* Be4SnS4 in Pm: r2SCAN+rVV10 unit cell volume (Z = 2) 291.2 Å³, volume per atom 16.18 Å³